DFT results

We ran rev-vdW-DF2 on SiH2BrF [Cmc21] and found that its cell volume V (20 atoms) is 378.8 Å³.

We ran DFT-HSE06 on C1 Cr3 Hf1 N3 [P4/mmm] and found that its cell volume V is 79.74 Å³ and its number of atoms in the cell is 8.

When Rb3Ba5TiNb2VO15(O2) [P1] is calculated with DFT-r2SCAN, the cell volume V is 519.7 Å³ and the number of formula units Z is 1.

We ran r2SCAN+U on CaCr2O6 [C2/m] and found that its cell volume V (Z = 2) is 254.5 Å³.

When Mg6 O4 S1 Se1 [P-3m1] is calculated with PBE+D3(BJ), the cell volume V is 150.0 Å³ and the number of formula units Z is 1.

When magnesium metasilicate perovskite is calculated with DFT (LDA), the cell volume V is 160.6 Å³ and the number of atoms in the cell is 20.

When sodium beryllium antimonide (NaBeSb) [P-6m2] is calculated with HSEsol, the cell volume V (Z = 1) is 69.81 Å³.

When the Ir-Pt-Pd compound Ir2PtPd [P4/mmm] is calculated with DFT-r2SCAN, the cell volume V is 58.43 Å³ and the number of formula units Z is 1.

When B2 P1 Sb1 [P-4m2] is calculated with DFT-PBEsol, the cell volume V is 57.78 Å³ and the number of atoms in the cell is 4.

We ran DFT-PBEsol on W4Cr [R-3m] and found that its cell volume V (hexagonal axes, Z = 3) is 223.8 Å³ and its volume per atom is 14.92 Å³.

When Li3TaS3Te [R3m] is calculated with SevenNet-0 (machine-learned potential), the cell volume V (hexagonal axes) is 726.3 Å³, the number of formula units Z is 3 and the volume per atom is 30.26 Å³.

We ran PBE+SOC on Br1 Cd1 Cs1 I2 [Pmmm] and found that its cell volume V (5 atoms) is 202.9 Å³ and its volume per atom is 40.58 Å³.

We ran DFT (LDA) on As1 In4 N3 [P-43m] and found that its cell volume V (8 atoms) is 144.4 Å³ and its volume per atom is 18.05 Å³.

When rubidium mercury fluoride (RbHg2F8) [P-1] is calculated with DFT-r2SCAN, the cell volume V (Z = 1) is 174.3 Å³.

We ran DFT-PBEsol on the Pt-Ag-Au compound Pt6AgAu5 [I4mm] and found that its cell volume V (24 atoms) is 382.2 Å³.

When vanadium diboride [R-3m] is calculated with PET-OMat-S (machine-learned potential), the cell volume V (hexagonal axes) is 150.8 Å³, the number of atoms in the cell is 18 and the volume per atom is 8.379 Å³.

When stannic oxide [P6_222] is calculated with DFT-PBEsol, the cell volume V (Z = 3) is 199.8 Å³.

When barium cadmium arsenide (Ba3Cd2As4) [C2/m] is calculated with r2SCAN+rVV10, the cell volume V is 530.3 Å³, the number of formula units Z is 2 and the volume per atom is 29.46 Å³.

When barium aluminum telluride (Ba2Al2Te5) [C2/c] is calculated with DFT-r2SCAN, the cell volume V (Z = 8) is 2737 Å³.

We ran DFT-PBE on Cu2CoAuP2 [Pmn21] and found that its cell volume V is 172.3 Å³ and its number of formula units Z is 2.

When the Y-Pt-Zn compound Y3Pt4Zn4 [Immm] is calculated with DFT-r2SCAN, the cell volume V is 413.8 Å³, the number of formula units Z is 2 and the volume per atom is 18.81 Å³.

When SrNiSeO6 [P312] is calculated with r2SCAN+rVV10, the cell volume V is 109.1 Å³, the number of atoms in the cell is 9 and the volume per atom is 12.13 Å³.

We ran DFT-PBEsol on lithium hexafluorostannate [P4_2/mnm] and found that its cell volume V is 204.9 Å³ and its number of atoms in the cell is 18.

We ran DFT-r2SCAN on cesium thallium tantalum oxide (CsTlTa2O6) [Imma] and found that its cell volume V is 623.6 Å³ and its number of formula units Z is 4.